crystal	space group	functional	result
Ba₂OI₂	Ibam	r2SCAN+rVV10	unit-cell volume (20 atoms) 708.8 Å³
In₄GeO₈	C2/m	revPBE+D3	unit-cell volume 355.9 Å³; number of atoms in the cell 26